Calculated properties

According to r²SCAN, rhombohedral GdBiTe3 (gadolinium bismuth telluride) in R3m, No. 160 has a conventional cell volume (hexagonal axes) of 542.4 Å³ and a number of formula units Z of 3.

At the r²SCAN level, trigonal Nd2Zr3N3 (neodymium zirconium nitride) in P3m1, No. 156 shows a conventional cell volume of 138.5 Å³ and a number of atoms in the cell of 8.

At the r²SCAN level, tetragonal ordered Cs0.5Rb0.5AgBr3 in I-4m2, No. 119 shows a conventional cell volume of 639.0 Å³ and a number of atoms in the cell of 20.

According to GGA-PBEsol, MoVB4 in P6/mmm has a conventional cell volume of 48.82 Å³, a number of atoms in the cell of 6 and a volume per atom of 8.137 Å³.